Calculated properties

Q: What does r²SCAN give for gamma-sodium metaaluminate?
A: The cell volume V is 198.7 Å³ and the number of formula units Z is 4.